Computed values

Li2CdSe2 (P3m1) / r²SCAN+rVV10 / net moment: 0.00 μB/formula unit